DFT results

Compound	Symmetry	Case	Theory	Remark	Result
Bi1 P1 Ta7	No. 12	-	r2SCAN+rVV10	-	volume 19 Å³ per atom
Cl9 In2 Ta3	No. 12	S incorporated on the Cl sublattice, 4g site at (0, 0.27, 0), under growth conditions most favorable to the defect	r2SCAN+rVV10 with HSE06 band edges	further charges may be stable	formation energy with Fermi level at valence band top (charge -1) 0.74 eV
Ba1 Fe2 Ge1 N2	No. 11	-	r²SCAN	-	states at the Fermi level 0.25 per eV per atom
corundum-type Mg<sub>4</sub>Nb<sub>2</sub>O<sub>9</sub>	-	temperature: 300 K	r²SCAN	-	lattice thermal conductivity (a) 7.4 W/(m K); lattice thermal conductivity (b) 7.4 W/(m K); lattice thermal conductivity (c) 7.9 W/(m K)
NaTl3Pa2Te6	C2/m	-	r2SCAN+rVV10	-	electron mass (along c) 2.3 m_e; electron mass (along b) 2.6 m_e; electron mass (normal to the bc plane) 8.7 m_e
NdNiGe2	Cmcm	-	r²SCAN	-	formation energy -0.8 eV per atom
As2 In3 Sb1	No. 119	-	PET-MAD-S 1.6 (machine-learned potential)	-	mean lattice thermal conductivity at 300 K 12.30 W/(m K); lattice thermal conductivity across the c axis at 300 K 13.12 W/(m K); lattice thermal conductivity along the c axis at 300 K 10.66 W/(m K); mean lattice thermal conductivity at 300 K with a single isotope of each element 12.33 W/(m K)
GaP/In<sub>x</sub>Ga<sub>1−x</sub>P (x = 0.625), strained to AlAs<sub>0.5</sub>P<sub>0.5</sub> (001)	-	-	HSE06+SOC	-	electron barrier from the first layer into the second -0.0233 eV; hole barrier from the first layer into the second -0.0382 eV; calculated first layer's gap 1.85 eV; calculated second layer's gap 1.79 eV
monolayer MgAl<sub>2</sub>S<sub>4</sub> stacked on monolayer ZrS<sub>3</sub>	-	-	r2SCAN+rVV10 with HSE06 band edges	this method failed a lab check: barrier for holes	hole barrier from the lower sheet into the upper -0.680 eV
amorphous Si<sub>28.6</sub>Sr<sub>15.4</sub>O<sub>23</sub>N<sub>33.1</sub>	-	-	r2SCAN with HSE06's shift	a learned potential made the glass	calculated Tauc gap 4.277 eV; refractive index at 633 nm 1.872
Mo2 P3	No. 187	-	rev-vdW-DF2	-	density of states within about 0.2 eV of the Fermi level 0.236 states/eV per atom
C<sub>12</sub>H<sub>12</sub>Cu<sub>3</sub>N<sub>8</sub>	No. 2	-	r2SCAN+rVV10	-	bulk modulus 23 GPa
Ag3 Al2 In1 Se6	No. 82	(103) facet, top layer 2 Se, then Se and 3 Al, from the bulk band edges	r2SCAN+rVV10	-	surface electron affinity 4.7 eV
Co1 Ga8 Mg2	No. 123	-	r²SCAN	-	absorption of a small sphere in water (400 to 700 nm) 7.4 μm²/μm³; absorption of a small sphere in water (700 to 1350 nm) 2.2 μm²/μm³
La1 Sn1 Ti2	No. 63	-	r²SCAN	-	states at Fermi level with spin-orbit coupling 0.50 per eV per atom
Ge2 Ni6 Sb1	No. 189	-	r²SCAN	-	field gradient Vzz (Ge) 13.3 ×10²¹ V/m²; field gradient's asymmetry (Ge) 0.00; quadrupole coupling size (Ge) 63.2 MHz; highest NQR line (Ge) 10.5 MHz; field gradient Vzz (Sb) 17.1 ×10²¹ V/m²; field gradient's asymmetry (Sb) 0.00